DFT results

When AsCs4H (C2/c) is calculated with r2SCAN+rVV10 shifted to the HSE06 gap, the refractive index at 589 nm (at 9° from a) is 2.84, the refractive index at 589 nm (nearly perpendicular to the ab plane) is 2.75 and the refractive index at 589 nm (along b) is 2.75.
We ran HSE06+D3 on AlGa5In2S4Te4 (Cm) and found that its computed band gap is 0.57 eV.
We ran r²SCAN on Au3Sc (Pmmn) and found that its absorption of a small sphere in water (400 to 700 nm) is 20 μm²/μm³ and its absorption of a small sphere in water (700 to 1350 nm) is 6.0 μm²/μm³.
When MoV3W3 (P-1) is calculated with r²SCAN, the computed band gap with spin-orbit coupling is 0.00 eV.
We ran r²SCAN on EuH2 (Pnma) (at 300 K) and found that its lattice thermal conductivity (a) is 7.8 W/(m K), its lattice thermal conductivity (b) is 8.8 W/(m K) and its lattice thermal conductivity (c) is 8.1 W/(m K).
We ran r2SCAN with spin–orbit coupling on p-type carriers in Ba2CaIn2O6 (I4/mmm) and found that its highest power factor over relaxation time (300 K) is 6.7 ×10¹⁰ W/(m K² s), its highest power factor over relaxation time (600 K) is 21 ×10¹⁰ W/(m K² s) and its highest power factor over relaxation time (900 K) is 40 ×10¹⁰ W/(m K² s).
When La6Ni2Pd (Immm) is calculated with r²SCAN, the resistivity times mean free path along worst axis is 53.9 ×10⁻¹⁶ Ω m².
When GeNiPt2 (I4/mcm) is calculated with r²SCAN, the absorption of a small sphere in water (400 to 700 nm) is 11 μm²/μm³ and the absorption of a small sphere in water (700 to 1350 nm) is 2.2 μm²/μm³.
We ran r2SCAN shifted to the HSE06 gap with spin–orbit coupling on tetragonal Br5PbTl3 and found that its refractive index at 589 nm (across c) is 2.54 and its refractive index at 589 nm (along c) is 2.57.
When Ho2O2Se (0001) [P-3m1] covered by Cu2SnTe3 (101) [Imm2] is calculated with r2SCAN+rVV10, the shortest distance across is 2.01 Å and the interface dipole is 0.46 eV.
When BiCa2O6Sb (R3) (temperature: 300 K) is calculated with r²SCAN, the frequency below which heat is carried in 100 nm grains (50%) is 62 cm-1 and the frequency below which heat is carried in 100 nm grains (90%) is 240 cm-1.
When AuBa2Ir (R3m) is calculated with DFT-LDA (remark: doubtful: it includes the strain energy of another functional's geometry), the formation energy is -0.26 eV per atom.
We ran r2SCAN+rVV10 and r2SCAN on Cs3S3Sb (P213) (remark: signs depend on the cell's orientation) and found that its piezoelectric strain coefficient (d14) is 6.9 pC/N.
When MgRhIn4 (I4/mcm) is calculated with r²SCAN, the width of hyperbolic range is 0.00 eV and the mean interband ε2 from 800 to 2500 nm is 42.
When SrLaAgS3 (P21/m) (at 300 K) is calculated with r2SCAN+rVV10, the median free path (heat carriers) is 14 nm, the median speed (heat carriers) is 2.1 km/s and the median lifetime (heat carriers) is 6.9 ps.
We ran r²SCAN on SrY2Ag (P4mm) and found that its states at the Fermi level per eV per atom of its element (Sr 4d) is 0.54, its states at the Fermi level per eV per atom of its element (Y 4d) is 0.48 and its states at the Fermi level per eV per atom of its element (Ag 4d) is 0.027.
We ran r2SCAN+rVV10 on AsF5Tl2 (Cmcm) and found that its energy above hull is 0.0 meV/atom, its cohesive energy is 3.64 eV/atom, its density is 7.06 g/cm³ and its formation energy with spin-orbit coupling is -2.066 eV/atom.
When H_i in ordered Ga0.2Al0.8Sb (Imm2) is calculated with r2SCAN+rVV10 with HSE06 band edges, the zero phonon line (hole capture at charge 0) is 0.93 eV, the relaxation energy (hole capture at charge 0) is 0.29 eV, the mean phonon energy (hole capture at charge 0) is 150 meV, the classical barrier to nonradiative capture (hole capture at charge 0) is 0.35 eV, the emission peak if radiative (hole capture at charge 0) is 0.64 eV and the emission width at 300 K (hole capture at charge 0) is 0.49 eV.
We ran HSE on Al3Ga2P3Se3 (Pmm2) and found that its highest zone-centre vibration of the computed cell is 455.1 cm⁻¹ and its energy of mixing from Ga5P3Se3 and Al5P3Se3 in the Pmm2 structure is -7.951 meV/atom.
When Cu4Si2Ti3 (P-62m) (same cell size and shape as Ti3Cu4Ge2) is calculated with HSE, the computed band gap is 0.00 eV.
We ran r²SCAN on Fe2GeLaP (I4mm) and found that its resistivity times mean free path along worst axis is 46.4 ×10⁻¹⁶ Ω m².
When BiCoSe (P213) is calculated with r²SCAN, the volume is 19.2 Å³ per atom.
We ran r2SCAN+rVV10 on AlClO (Pca21) and found that its switching barrier upper bound is 126 meV/atom, its polar well depth upper bound is 56.3 meV/atom, its ideal switching field upper bound is 60.7 MV/cm and its non-polar reference's energy above the crystal is 110 meV/atom.
When lacunar spinel AlMo4S8 (F-43m) is calculated with r²SCAN (remark: In frozen waves, with the same functional and other k-points, the mode nearest to the one at 170 cm⁻¹ lies at 156, so that frequency is doubtful), the highest mode slope is 2.2 cm-1/GPa, the highest mode Gruneisen parameter is 0.45, the least Gruneisen parameter of modes from 50 cm-1 is 0.4 and the bulk modulus is 98 GPa.
When MgNi8 (I4/mmm) is calculated with r²SCAN, the absorption of a small sphere in water (400 to 700 nm) is 16 μm²/μm³ and the absorption of a small sphere in water (700 to 1350 nm) is 3.8 μm²/μm³.
We ran r2SCAN+rVV10 on Ba4Br6O (P63mc) and found that its rms displacement at 298 K (Ba, c) is 0.130 Å, its rms displacement at 298 K (Ba, perpendicular to c) is 0.121 Å, its rms displacement at 298 K (O, c) is 0.124 Å, its rms displacement at 298 K (O, perpendicular to c) is 0.114 Å, its rms displacement at 298 K (Br, c) is 0.151 Å and its rms displacement at 298 K (Br, perpendicular to c) is 0.140 Å.
We ran BLYP+U on Ba2ErO6P (Fm-3m) (+1.6% strain applied along the [110] axis) and found that its net magnetic moment is 0.30 μB per atom.
When Ga4MnNi5 (P4/mmm) (pressure: 10 GPa) is calculated with r²SCAN, the net magnetic moment is 0.47 μB per atom.
We ran r2SCAN+rVV10 on Ba2GaTe5Ti (Cmc21) and found that its elastic constant (C44) is 12.6 GPa, its elastic constant (C55) is 31.9 GPa and its elastic constant (C66) is 22.0 GPa.
When Sc3Sn (10-10) (P63/mmc) is calculated with r²SCAN, the surface energy is 1.17 J/m².
When LiCd2AlTe4 (Pmn21) is calculated with DD-RSH-CAM with spin-orbit coupling, the computed excess of the least direct gap over the band gap by DD-RSH-CAM is 0.00 eV.
When BaAg2Sn2 (C2/m) is calculated with r²SCAN, the states at the Fermi level is 0.35 per eV per atom.